* Heusler Co2TiSi: revPBE volume of the unit cell 193.3 Å³, number of formula units Z 4, volume per atom 12.08 Å³
* SiGe (Pmma): Tersoff (force field) volume of the unit cell 85.10 Å³, number of formula units Z 2
* CsBeCl3 (C2/m): HSE volume of the unit cell (Z = 4) 603.0 Å³
* rock salt-derived Mg2NbN3 (C2/m): GGA-PBEsol volume of the unit cell (Z = 4) 247.7 Å³
* Ta2O5 (ditantalum pentoxide) (Cmmm): PET-MAD-S 1.6 (machine-learned potential) volume of the unit cell 193.0 Å³, number of formula units Z 2
* MnIrAs (F-43m): r²SCAN volume of the unit cell (12 atoms) 199.4 Å³
* ordered Cs0.5Li0.5InBr3 (F-43m): r²SCAN volume of the unit cell 1264 Å³, number of atoms in the cell 40
* ordered Zr0.5Ti0.5O2 (Pmma): SevenNet-0 (machine-learned potential) volume of the unit cell (12 atoms) 160.0 Å³
* ZrRuP2 (C2/m): r2SCAN+rVV10 volume of the unit cell (Z = 4) 250.6 Å³, volume per atom 15.66 Å³
* Hf2GaAl3 (R-3m): HSE volume of the unit cell (hexagonal axes) 306.4 Å³, number of atoms in the cell 18
* Sr2LaCu3O6 (Pmma): HSE volume of the unit cell (24 atoms) 349.0 Å³, volume per atom 14.54 Å³
* Mg3Zn2O5 (C2/m): GGA-PBEsol volume of the unit cell 189.8 Å³, number of formula units Z 2, volume per atom 9.492 Å³